Calculated properties

Na6ICl5 in C2/m; r2SCAN+rVV10 shifted to the HSE06 gap; refractive index at long wavelengths 1.65; electronic permittivity 2.72; refractive index at 589 nm 1.67; birefringence at long wavelengths 0.001; birefringence at 589 nm 0.001; Abbe number 41